We ran r2SCAN+rVV10 with HSE06 band edges on a selenium substitutional on sulfur (Se_S) in AsS2 (P21) (2a site (0.4, 0.82, 0.25), most favorable growth conditions for the defect) and found that its formation energy at the VBM for charge state +2 is 0.37 eV, its formation energy at the VBM for charge state 0 is 0.04 eV, its formation energy at the VBM for charge state -1 is 2.01 eV and its formation energy at the VBM for charge state -2 is 3.68 eV. When hydrogen at an interstitial site (H_i) in tetragonal PdS (under the most favorable growth conditions for the defect) is calculated with r2SCAN with HSE06 band edges, the formation energy at the VBM for charge state +1 is 0.14 eV and the formation energy at the VBM for charge state 0 is 0.98 eV. When sulfur on the selenium site (S_Se) in Sb8Se3S9 (P-1) (2i site, fractional coordinates 0.1, 0.87, 0.94, growth regime where this defect forms most readily) is calculated with r2SCAN+rVV10 with HSE06 band edges (remark: further charges may be stable), the formation energy at the VBM for charge state 0 is -0.04 eV. We ran r2SCAN with HSE06 band edges on a carbon substitutional on oxygen (C_O) in orthorhombic-I HfO2 (Pbca) (Wyckoff 8c, x = 0.13, y = 0.71, z = 0.37, in the chemical potential limit that most favors the defect) and found that its formation energy at the VBM for charge state +4 is -6.28 eV, its formation energy at the VBM for charge state +3 is -4.04 eV, its formation energy at the VBM for charge state +2 is -1.21 eV, its formation energy at the VBM for charge state -1 is 7.53 eV and its formation energy at the VBM for charge state -2 is 11.30 eV. When the germanium self-interstitial (Ge_i) in Sr3GeO5 (P4/ncc) (under the most favorable growth conditions for the defect) is calculated with r2SCAN with HSE06 band edges (remark: further charges may be stable), the formation energy at the VBM for charge state +4 is -3.62 eV, the formation energy at the VBM for charge state +1 is 1.96 eV, the formation energy at the VBM for charge state 0 is 4.64 eV and the formation energy at the VBM for charge state -1 is 8.56 eV. We ran r2SCAN+rVV10 with HSE06 band edges on Te on Cd's site in CdZnTe2 (Cm) (site 2a at 0.24 0 0.74, in the growth that favours it most) (remark: further charges may be stable) and found that its formation energy at the VBM for charge state +2 is 0.86 eV, its formation energy at the VBM for charge state +1 is 0.91 eV, its formation energy at the VBM for charge state 0 is 1.32 eV, its formation energy at the VBM for charge state -1 is 2.74 eV and its formation energy at the VBM for charge state -2 is 4.13 eV. We ran r2SCAN with HSE06 band edges on the titanium self-interstitial (Ti_i) in TiIn2O5 (Pnma) (under the most favorable growth conditions for the defect) (remark: further charges may be stable) and found that its formation energy at the VBM for charge state +4 is -9.38 eV and its formation energy at the VBM for charge state +3 is -6.45 eV. We ran r2SCAN with HSE06 band edges on hydrogen at an interstitial site (H_i) in La2O6S (C2/c) (under the most favorable growth conditions for the defect) and found that its formation energy at the VBM for charge state +1 is -1.93 eV and its formation energy at the VBM for charge state -1 is 6.71 eV. We ran r2SCAN with HSE06 band edges on an aluminum substitutional on zinc (Al_Zn) in zinc-blende ZnSe (under the most favorable growth conditions for the defect) and found that its formation energy at the VBM for charge state +1 is -1.52 eV and its formation energy at the VBM for charge state 0 is 0.87 eV. We ran r2SCAN+rVV10 with HSE06 band edges on a carbon substitutional on phosphorus (C_P) in In3AsP2 (Cc) (4a site (0.38, 0.42, 0.13), most favorable growth conditions for the defect) and found that its formation energy at the VBM for charge state 0 is 2.87 eV and its formation energy at the VBM for charge state -1 is 2.89 eV. We ran r2SCAN with HSE06 band edges on an oxygen vacancy (V_O) in zircon-type ScAsO4 (I41/amd) (under the most favorable growth conditions for the defect) (remark: further charges may be stable) and found that its formation energy at the VBM for charge state +2 is -3.68 eV, its formation energy at the VBM for charge state +1 is -1.20 eV and its formation energy at the VBM for charge state 0 is 0.63 eV. We ran r2SCAN+rVV10 with HSE06 band edges on a lanthanum substitutional on barium (La_Ba) in Bi2MgBa2 (Cmc21) (4a site (0, 0.03, 0), most favorable growth conditions for the defect) (remark: further charges may be stable) and found that its formation energy at the VBM for charge state +1 is -0.53 eV and its formation energy at the VBM for charge state 0 is 0.41 eV. When thallium on the bismuth site (Tl_Bi) in BiTlS2 (R-3m) (under the most favorable growth conditions for the defect) is calculated with r2SCAN+rVV10 with HSE06 band edges (remark: further charges may be stable), the formation energy at the VBM for charge state 0 is 0.24 eV, the formation energy at the VBM for charge state -1 is 0.73 eV and the formation energy at the VBM for charge state -2 is 0.96 eV. We ran r2SCAN with HSE06 band edges on Cr on Te's site in SrGeTeO6 (P312) (in the growth that favours it most) (remark: further charges may be stable) and found that its formation energy at the VBM for charge state 0 is 2.45 eV, its formation energy at the VBM for charge state -1 is 5.04 eV, its formation energy at the VBM for charge state -2 is 9.03 eV and its formation energy at the VBM for charge state -3 is 14.46 eV. When an oxygen substitutional on iodine (O_I) in rhombohedral SbI3 (in equilibrium with the host's decomposition products) is calculated with r2SCAN+rVV10 with HSE06 band edges (remark: further charges may be stable), the formation energy at the VBM for charge state -1 is 1.95 eV. When tellurium on the germanium site (Te_Ge) in SnGeTe2 (R3m) (under the most favorable growth conditions for the defect) is calculated with r2SCAN+rVV10 with HSE06 band edges (remark: further charges may be stable), the formation energy at the VBM for charge state +2 is 1.51 eV and the formation energy at the VBM for charge state 0 is 0.83 eV. We ran r2SCAN+rVV10 with HSE06 band edges on indium on the thulium site (In_Tm) in InTm2Na3Se6 (C2/m) (under the most favorable growth conditions for the defect) and found that its formation energy at the VBM for charge state +2 is 0.51 eV and its formation energy at the VBM for charge state 0 is 0.02 eV. We ran r2SCAN with HSE06 band edges on a magnesium substitutional on sodium (Mg_Na) in Cu4Na2S3 (C2/m) (4i site, fractional coordinates 0.17, 0, 0.34, growth regime where this defect forms most readily) (remark: further charges may be stable) and found that its formation energy at the VBM for charge state +1 is 0.76 eV and its formation energy at the VBM for charge state -1 is 2.17 eV. We ran r2SCAN+rVV10 with HSE06 band edges on Sb on Sn's site in Ga4SnSb2Se (I-42m) (in the growth that favours it most) and found that its formation energy at the VBM for charge state +1 is -0.17 eV and its formation energy at the VBM for charge state 0 is 0.50 eV. When a silicon vacancy (V_Si) in SrSiN2 (P21/c) (under the most favorable growth conditions for the defect) is calculated with r2SCAN with HSE06 band edges, the formation energy at the VBM for charge state +2 is 2.53 eV, the formation energy at the VBM for charge state +1 is 3.97 eV, the formation energy at the VBM for charge state -1 is 7.43 eV, the formation energy at the VBM for charge state -2 is 9.59 eV, the formation energy at the VBM for charge state -3 is 11.24 eV and the formation energy at the VBM for charge state -4 is 13.46 eV. When a silicon vacancy (V_Si) in SnMg2SiP4 (I-4) (under the most favorable growth conditions for the defect) is calculated with r2SCAN with HSE06 band edges, the formation energy at the VBM for charge state +4 is 1.65 eV, the formation energy at the VBM for charge state +3 is 1.02 eV, the formation energy at the VBM for charge state +2 is 0.74 eV, the formation energy at the VBM for charge state +1 is 1.20 eV, the formation energy at the VBM for charge state 0 is 1.91 eV and the formation energy at the VBM for charge state -1 is 4.21 eV. We ran r2SCAN with HSE06 band edges on a fluorine substitutional on sulfur (F_S) in ZnCd4S5 (R3m) (3a site (0, 0, 0.65), most favorable growth conditions for the defect) (remark: further charges may be stable) and found that its formation energy at the VBM for charge state +1 is -0.73 eV and its formation energy at the VBM for charge state -1 is 3.28 eV. When a silicon vacancy (V_Si) in Sr2Si2Se5 (P21/c) (4e site at (0.49, 0.02, 0.69), most favorable growth conditions for the defect) is calculated with r2SCAN+rVV10 with HSE06 band edges (remark: further charges may be stable), the formation energy at the VBM for charge state -4 is 9.91 eV. When a cobalt substitutional on tellurium (Co_Te) in PtTeSe4 (C2/m) (under the most favorable growth conditions for the defect) is calculated with r2SCAN+rVV10 with HSE06 band edges, the formation energy at the VBM for charge state 0 is 0.17 eV and the formation energy at the VBM for charge state -1 is 0.17 eV.